Computed values

PBEsol run on orthorhombic GeSc2Se2Te2 (Imm2, no. 44) finished: unit-cell volume = 356.0 Å³, number of formula units Z = 2
PBE run on Mg5ZnS6 (R3) finished: unit-cell volume (hexagonal axes, Z = 3) = 813.9 Å³, volume per atom = 22.61 Å³
PET-OMat-S (machine-learned potential) run on tetragonal WRu3Si2 (P4/mmm, no. 123) finished: unit-cell volume (6 atoms) = 80.19 Å³
rMS-RPBEl run on tetragonal TaV5W2 (I4/mmm, no. 139) finished: unit-cell volume (16 atoms) = 232.5 Å³
r²SCAN run on tetragonal ErCo2B2 (I4/mmm, no. 139) finished: unit-cell volume = 113.8 Å³, number of atoms in the cell = 10
PW91 run on rhombohedral GaAlN2 (R3m, no. 160) finished: unit-cell volume (hexagonal axes) = 136.7 Å³, number of formula units Z = 3
r²SCAN run on trigonal Na4CuCl5 (P3m1, no. 156) finished: unit-cell volume (10 atoms) = 215.8 Å³
PBE run on orthorhombic silver aluminum ditelluride (AgAlTe2) (Fdd2, no. 43) finished: unit-cell volume (32 atoms) = 1006 Å³, volume per atom = 31.43 Å³
r2SCAN+rVV10 run on C16H10AgClN2O4 (Pc) finished: unit-cell volume (68 atoms) = 689.5 Å³
PET-OMAD-S (machine-learned potential) run on B2 IrAl (Pm-3m, no. 221) finished: unit-cell volume = 26.71 Å³, number of atoms in the cell = 2
PBEsol run on tetragonal Hf4CN3 (P4/mmm, no. 123) finished: unit-cell volume (8 atoms) = 92.93 Å³
r²SCAN run on trigonal NaInSn (P3_112, no. 151) finished: unit-cell volume (Z = 3) = 254.6 Å³, volume per atom = 28.29 Å³
rSCAN run on rutile hafnium(IV) oxide finished: unit-cell volume (6 atoms) = 74.13 Å³, volume per atom = 12.35 Å³
r²SCAN run on Cs2NaPO4 (P21/m) finished: unit-cell volume (Z = 2) = 289.3 Å³
SevenNet-0 (machine-learned potential) run on orthorhombic Zr2TiPd3Zn6 (Imm2, no. 44) finished: unit-cell volume (Z = 2) = 384.8 Å³
r²SCAN run on trigonal BaLaFe8 (P-3m1, no. 164) finished: unit-cell volume (20 atoms) = 383.4 Å³, volume per atom = 19.17 Å³
r²SCAN run on monoclinic YSb3Te6 (P2_1/m, no. 11) finished: unit-cell volume = 692.2 Å³, number of atoms in the cell = 20
r2SCAN+rVV10 run on Y5Sb4 (P63/mcm) finished: unit-cell volume (18 atoms) = 481.1 Å³, volume per atom = 26.73 Å³
r²SCAN run on tetragonal K3SrF5 (P4/nmm, no. 129) finished: unit-cell volume (18 atoms) = 315.5 Å³
PBE run on rhombohedral Er2Ti2Ni15 (R-3m, no. 166) finished: unit-cell volume (hexagonal axes) = 730.7 Å³, number of atoms in the cell = 57, volume per atom = 12.82 Å³
PBEsol run on trigonal In4Al2NSb5 (P3m1, no. 156) finished: unit-cell volume = 354.1 Å³, number of atoms in the cell = 12
r2SCAN+D4 run on monoclinic S4I (P2_1/m, no. 11) finished: unit-cell volume = 614.4 Å³, number of atoms in the cell = 20, volume per atom = 30.72 Å³
PBEsol run on TaWCo3 (Cc) finished: unit-cell volume = 252.0 Å³, number of formula units Z = 4, volume per atom = 12.60 Å³
r²SCAN run on TiNiGe (Pnma) finished: unit-cell volume (Z = 4) = 164.5 Å³